First-principles data

compound & space group & system & method & result \\
\hline
MoO(PO4) & Cc & T/K = 300 & r2SCAN+U & median speed (heat carriers along the worst direction) 2.1 km/s; median lifetime (heat carriers along the worst direction) 9.5 ps \\
RbAuO2 & Cmcm & at 600 K & r²SCAN & median speed (heat carriers along the best direction) 3.7 km/s; median lifetime (heat carriers along the best direction) 1.1 ps \\
Sr3SbN & P6_3/mmc & T/K = 600 & r2SCAN+rVV10 & median speed (heat carriers along the best direction) 2.8 km/s; median lifetime (heat carriers along the best direction) 1.6 ps \\
Sr2NbWN5 & Cmc2_1 & T/K = 600 & r²SCAN & median speed (heat carriers along the best direction) 2.1 km/s; median lifetime (heat carriers along the best direction) 2.4 ps \\
C4H8Cl2CoO2 & C2/c & T/K = 300 & r2SCAN+rVV10 & median speed (heat carriers) 2.4 km/s \\
Sn3IrS8 & C2/m & T/K = 300 & r2SCAN+rVV10 & median speed (heat carriers along the best direction) 2.3 km/s; median lifetime (heat carriers along the best direction) 19 ps \\
BaNd2O4 & Pnma & at 300 K & r²SCAN & median speed (heat carriers along the worst direction) 1.9 km/s; median lifetime (heat carriers along the worst direction) 17 ps \\
Pr2Te4O11 & C2/c & T/K = 600 & r²SCAN & median speed (heat carriers along the worst direction) 1.4 km/s; median lifetime (heat carriers along the worst direction) 5.8 ps \\